| Compound | Symmetry | System | Functional | Remark | Result |
|---|---|---|---|---|---|
| orthorhombic Ag3PS4(010) with a hexagonal WC(10-10) overlayer, coincidence cell 2 | - | - | r2SCAN+rVV10 | - | shortest distance across 1.78 Å; interface dipole 0.457 eV |
| SrCoRuO6 | P312 | - | r2SCAN+U | - | mean phonon frequency (Sr) 116 cm-1; mean phonon frequency (Co) 335 cm-1; mean phonon frequency (Ru) 268 cm-1; mean phonon frequency (O) 450 cm-1 |
| AlBiSe2 | C2/c | - | GGA-PBEsol | - | transverse speed of sound in a polycrystal 1.780 km/s; elastic Debye temperature 204.7 K |
| Fe4RuTi5 | P4/mmm | +1.6% [110] uniaxial strain | r²SCAN | - | density of states within about 0.2 eV of the Fermi level 0.203 states/eV per atom; energy relative to the unstrained cell 2.513 meV/atom; uniaxial stress, positive in tension 4.219 GPa |
| AlGe3Sr3 | C2/m | - | r²SCAN | - | formation energy -0.62 eV per atom |
| IrPdSi2 | Pmc2_1 | - | GGA-PBEsol | - | resistivity at 300 K 40.6 μΩ cm |
| ordered Ba0.25Sr0.75Mg | P4/mmm | - | r²SCAN | - | plasma frequency 3.69 eV; rms Fermi velocity 4.82 ×10⁵ m/s; resistivity times mean free path 20.0 ×10⁻¹⁶ Ω m²; lowest plasma frequency 3.09 eV; highest plasma frequency 3.95 eV; resistivity times mean free path along best axis 17.1 ×10⁻¹⁶ Ω m² |
| Ge2P2S6 | Pc | at 300 kelvin | r2SCAN+rVV10 | - | median speed (heat carriers along the best direction) 1.6 km/s; median lifetime (heat carriers along the best direction) 12 ps |
| C5H13NO | P2_12_12_1 | - | r2SCAN+rVV10 | - | energy above hull 81 meV/atom; cohesive energy 4.11 eV/atom; density 1.16 g/cm³ |
| CuSi3Sr2 | Fmmm | (012) surface plane | r²SCAN | - | work function 3.36 eV |
| Ca4AuCd3 | P4/mmm | - | r²SCAN | - | bulk modulus 39 GPa |
| Ge2H6O2Te | Cmcm | - | rVV10 | - | mean electron effective mass 0.40 electron masses |
| AgGaGeS4 | I-4 | V_S | r2SCAN with HSE06 band edges | - | zero phonon line (electron capture at charge +2) 1.82 eV; relaxation energy (electron capture at charge +2) 0.61 eV; mean phonon energy (electron capture at charge +2) 31 meV; lower bound on the Huang Rhys factor (electron capture at charge +2) 19.9; classical barrier to nonradiative capture (electron capture at charge +2) 0.61 eV; emission peak if radiative (electron capture at charge +2) 1.22 eV |
| MoSe2Te2V | P-6m2 | - | rVV10 | - | lowest optical phonon at the zone centre (negative if imaginary) 21.80 cm⁻¹ |
| MgPd2Cu2 | C2/m | - | r²SCAN | - | mean interband ε2 from 800 to 2500 nm 20 |
| NbO3Rb | P4mm | (110) surface plane | r²SCAN | may be polar | surface energy 2.09 J/m² |